r2SCAN+rVV10 gives amorphous B45Si32P23 oxide (remark: a learned potential made the glass; the cells have voids; this method failed its lab check; its conductivities tend to be low) a thermal conductivity (Allen-Feldman, 300 K) of 0.712 W m-1 K-1 and a thermal diffusivity D at room temperature of 0.417 mm²/s. r2SCAN+rVV10 gives amorphous La54Hf24Al22 oxynitride with 48% N (remark: a learned potential made the glass; this method failed its lab check; its conductivities tend to be low) a thermal conductivity (Allen-Feldman, 300 K) of 0.717 W m-1 K-1 and a thermal diffusivity D at room temperature of 0.341 mm²/s. r2SCAN+rVV10 gives In0.51Ge0.22Si0.14Zn0.13O1.615 glass (remark: a learned potential made the glass; this method failed its lab check; its conductivities tend to be low) a thermal conductivity (Allen-Feldman, 300 K) of 0.644 W m-1 K-1 and a thermal diffusivity D at room temperature of 0.273 mm²/s. r2SCAN+rVV10 predicts that amorphous Si20Te80 (remark: a learned potential made the glass; this method failed its lab check; its conductivities tend to be low) has a thermal conductivity (Allen-Feldman, 300 K) of 0.112 W m-1 K-1 and a thermal diffusivity D at room temperature of 0.104 mm²/s. r2SCAN+rVV10 gives Si0.51La0.34B0.15O1.755 glass (remark: a learned potential made the glass; this method failed its lab check; its conductivities tend to be low) a thermal conductivity (Allen-Feldman, 300 K) of 0.618 W m-1 K-1 and a thermal diffusivity D at room temperature of 0.314 mm²/s. r2SCAN+rVV10 gives Si-H-N glass (30 at.% H and 13 at.% N, balance Si, 2.088 g/cc) (remark: a learned potential made the glass; this method failed its lab check; its conductivities tend to be low) a thermal conductivity (Allen-Feldman, 300 K) of 0.551 W m-1 K-1 and a thermal diffusivity D at room temperature of 0.315 mm²/s. r2SCAN+rVV10 predicts that amorphous Ge26Te39Se35 (remark: a learned potential made the glass; this method failed its lab check; its conductivities tend to be low) has a thermal conductivity (Allen-Feldman, 300 K) of 0.129 W m-1 K-1 and a thermal diffusivity D at room temperature of 0.107 mm²/s. r2SCAN+rVV10 gives In0.71Ga0.16Zn0.13O1.44 glass (remark: a learned potential made the glass; this method failed its lab check; its conductivities tend to be low) a thermal conductivity (Allen-Feldman, 300 K) of 0.815 W m-1 K-1 and a thermal diffusivity D at room temperature of 0.317 mm²/s. r2SCAN+rVV10 predicts that amorphous In60Al40 oxide (remark: a learned potential made the glass; this method failed its lab check; its conductivities tend to be low) has a thermal conductivity (Allen-Feldman, 300 K) of 0.789 W m-1 K-1 and a thermal diffusivity D at room temperature of 0.323 mm²/s. r2SCAN+rVV10 predicts that As0.14Sb0.16Se0.7 glass (remark: a learned potential made the glass; this method failed its lab check; its conductivities tend to be low) has a thermal conductivity (Allen-Feldman, 300 K) of 0.145 W m-1 K-1 and a thermal diffusivity D at room temperature of 0.108 mm²/s. r2SCAN+rVV10 gives amorphous Si44Ge19Te37 (remark: a learned potential made the glass; this method failed its lab check; its conductivities tend to be low) a thermal conductivity (Allen-Feldman, 300 K) of 0.167 W m-1 K-1 and a thermal diffusivity D at room temperature of 0.129 mm²/s. r2SCAN+rVV10 predicts that silicon yttrium oxynitride glass (Y/(Si+Y) = 0.28, N/(N+O) = 0.1) (remark: a learned potential made the glass; this method failed its lab check; its conductivities tend to be low) has a thermal conductivity (Allen-Feldman, 300 K) of 0.802 W m-1 K-1 and a thermal diffusivity D at room temperature of 0.399 mm²/s. r2SCAN+rVV10 predicts that hafnium barium oxynitride glass (Ba/(Hf+Ba) = 0.39, N/(N+O) = 0.44) (remark: a learned potential made the glass; this method failed its lab check; its conductivities tend to be low) has a thermal conductivity (Allen-Feldman, 300 K) of 0.556 W m-1 K-1 and a thermal diffusivity D at room temperature of 0.287 mm²/s. r2SCAN+rVV10 gives Hf0.39Al0.21La0.2Ti0.2O1.795 glass (remark: a learned potential made the glass; this method failed its lab check; its conductivities tend to be low) a thermal conductivity (Allen-Feldman, 300 K) of 0.821 W m-1 K-1 and a thermal diffusivity D at room temperature of 0.338 mm²/s. r2SCAN+rVV10 predicts that amorphous In57Ga24Sn19 oxide (remark: a learned potential made the glass; this method failed its lab check; its conductivities tend to be low) has a thermal conductivity (Allen-Feldman, 300 K) of 0.809 W m-1 K-1 and a thermal diffusivity D at room temperature of 0.322 mm²/s. r2SCAN+rVV10 gives amorphous In50Mg30W20 oxide (remark: a learned potential made the glass; this method failed its lab check; its conductivities tend to be low) a thermal conductivity (Allen-Feldman, 300 K) of 0.697 W m-1 K-1 and a thermal diffusivity D at room temperature of 0.288 mm²/s. r2SCAN+rVV10 gives amorphous Ge23Te66Se11 (remark: a learned potential made the glass; this method failed its lab check; its conductivities tend to be low) a thermal conductivity (Allen-Feldman, 300 K) of 0.126 W m-1 K-1 and a thermal diffusivity D at room temperature of 0.109 mm²/s. r2SCAN+rVV10 predicts that Sn0.51Zn0.29Zr0.11In0.09O1.665 glass (remark: a learned potential made the glass; this method failed its lab check; its conductivities tend to be low) has a thermal conductivity (Allen-Feldman, 300 K) of 0.844 W m-1 K-1 and a thermal diffusivity D at room temperature of 0.334 mm²/s.